Simulation summary

Compound; Symmetry; Functional; Result
GdOsGa3; Pm-3m; PBE+U; "volume of the conventional unit cell 271.5 Å³; number of atoms in the cell 15; volume per atom 18.10 Å³"
Mo8NbW; P-1, triclinic; PET-OMat-S (machine-learned potential); volume of the conventional unit cell (10 atoms) 160.5 Å³
CoPt2Al2; I4/mmm, tetragonal; r²SCAN; "volume of the conventional unit cell (Z = 2) 134.1 Å³; volume per atom 13.41 Å³"
Ta2FePt6; C2/m; r²SCAN; volume of the conventional unit cell (Z = 2) 276.8 Å³
tin(IV) oxide; P42/nmc, tetragonal; PET-OMat-S (machine-learned potential); volume of the conventional unit cell (Z = 2) 71.55 Å³
Mo2NiCuAl4; Amm2, orthorhombic; GGA-PBEsol; "volume of the conventional unit cell 217.6 Å³; number of formula units Z 2"
NaAlTe2; I4/mcm; HSE; volume of the conventional unit cell (Z = 4) 466.6 Å³
Ru7Ir; P-6m2, hexagonal; r²SCAN; "volume of the conventional unit cell 109.1 Å³; number of formula units Z 1"
Mg4MnV3(PO4)4(OH)F3; P1, triclinic; r²SCAN+U; "volume of the conventional unit cell 403.9 Å³; number of formula units Z 1"
LiCoPO4; Pnma; SevenNet-0 (machine-learned potential); "volume of the conventional unit cell 285.1 Å³; number of formula units Z 4; volume per atom 10.18 Å³"
tetragonal yttrium orthoniobate; -; GGA-PBE; volume of the conventional unit cell (24 atoms) 303.6 Å³
CuAsS; P-3m1, trigonal; optB86b-vdW; "volume of the conventional unit cell 117.0 Å³; number of formula units Z 2"
Cu5AuIn2; I4/mmm, tetragonal; r²SCAN; "volume of the conventional unit cell (16 atoms) 234.6 Å³; volume per atom 14.66 Å³"
MgGa2S2Te2; C2; GGA-PBEsol; "volume of the conventional unit cell 370.4 Å³; number of atoms in the cell 14"
BaAgZnO3; C2/m, monoclinic; r²SCAN; volume of the conventional unit cell (24 atoms) 360.2 Å³
NbWMo; I4mm, tetragonal; GGA-PBEsol; volume of the conventional unit cell (6 atoms) 96.65 Å³